Calculated properties

According to HSE, the (001) surface of FrGaS2 (space group C2/c) (5.4 Å film) has an average nearest-neighbour interatomic distance of 2.531 angstrom, a film thickness measured between the outermost atomic centers of 3.574 angstrom and a minimum distance between any two atoms of 2.092 angstrom.
According to GGA-PBEsol, BaCd₂ (space group Cmmm) (using the BaAg₂ cell parameters) has an average nearest-neighbour interatomic distance of 3.009 angstrom and an average Cd-site bond length (3 nearest neighbors) of 2.770 angstrom.
According to r²SCAN, Ge4Sn4S2Te5Se (space group P2/m) (+3% biaxial strain in the (001) plane, other dimensions held) has an average nearest-neighbour interatomic distance of 2.815 angstrom, a shortest S–neighbor distance in the first coordination shell of 2.488 angstrom and a longest center-to-vertex distance in the S coordination polyhedron of 3.113 angstrom.
According to HSE, Li₁₀SiP₂Se₁₂ (space group P4₂mc) (+1% [100] uniaxial strain, lateral dimensions fixed) has an average nearest-neighbour interatomic distance of 2.354 angstrom, a shortest P–neighbor distance in the first coordination shell of 2.191 angstrom and a longest center-to-vertex distance in the P coordination polyhedron of 2.218 angstrom.
At the r²SCAN level, the (112̄0) facet of YAuSi (space group P6₃mc) (film thickness 6.4 Å) shows an average nearest-neighbour interatomic distance of 2.637 angstrom, a film thickness measured between the outermost atomic centers of 4.658 angstrom and a minimum distance between any two atoms of 2.484 angstrom.
According to r²SCAN, β-Mg₂Si ([001]–[110] shear strain: +3%) has an average nearest-neighbour interatomic distance of 2.708 angstrom, a shortest Si–neighbor distance in the first coordination shell of 2.708 angstrom and a longest center-to-vertex distance in the Si coordination polyhedron of 2.774 angstrom.
According to GGA-PBEsol, a (112̄0) slab of ordered Mg₀.₂₅Zn₀.₇₅Te (approx. thickness 11 Å, S instead of the outermost Te) has an average nearest-neighbour interatomic distance of 2.551 angstrom, a thickness between the outermost atoms of 8.899 angstrom and a nearest-neighbour separation between a substitutional atom and the host film of 2.253 angstrom.
At the r²SCAN level, the (010) facet of Ag₂Al (space group P2₁/m) (film thickness 10.4 Å) shows an average nearest-neighbour interatomic distance of 2.680 angstrom, a film thickness measured between the outermost atomic centers of 8.934 angstrom and a minimum distance between any two atoms of 2.620 angstrom.
At the r²SCAN level, AuLi4 (space group I4/mmm) (on the lattice of AuMg4) shows an average nearest-neighbour interatomic distance of 2.867 angstrom and a first-shell ⟨d⟩ at the Li site of 3.203 angstrom.
At the r²SCAN level, InAl₂Sb₃ (space group Imm2) ([010]–[100] shear strain: +1.5%) shows an average nearest-neighbour interatomic distance of 2.697 angstrom, a shortest Sb–neighbor distance in the first coordination shell of 2.672 angstrom and a longest center-to-vertex distance in the Sb coordination polyhedron of 2.837 angstrom.
According to GGA-PBEsol, the (010) surface of CsLiCd3O4 (space group Cm) (3.7 Å film) has an average nearest-neighbour interatomic distance of 2.067 angstrom, a film thickness measured between the outermost atomic centers of 4.989 angstrom and a minimum distance between any two atoms of 1.867 angstrom.
At the r²SCAN level, AlB2-type CrB₂ (space group P6/mmm) ([11̄00]–[112̄0] shear strain: +1.5%) shows an average nearest-neighbour interatomic distance of 1.906 angstrom, a shortest Cr–neighbor distance in the first coordination shell of 2.292 angstrom and a longest center-to-vertex distance in the Cr coordination polyhedron of 2.311 angstrom.